[DFT-r2SCAN] Ag4Au3Pd (C2/m, monoclinic): bare plasma frequency ωpl = 7.28 eV, RMS Fermi velocity = 11.0 ×10⁵ m/s, electrical resistivity times electron MFP = 10.7 ×10⁻¹⁶ Ω m², smallest principal plasma frequency = 7.04 eV, ωp,max = 7.55 eV, ρλ product along the best axis = 10.1 ×10⁻¹⁶ Ω m²
[DFT-r2SCAN] NiPdZn2 (P4/mmm, tetragonal): bare plasma frequency ωpl = 6.52 eV, RMS Fermi velocity = 9.36 ×10⁵ m/s, electrical resistivity times electron MFP = 11.2 ×10⁻¹⁶ Ω m², smallest principal plasma frequency = 5.52 eV, ωp,max = 8.15 eV, ρλ product along the best axis = 7.14 ×10⁻¹⁶ Ω m²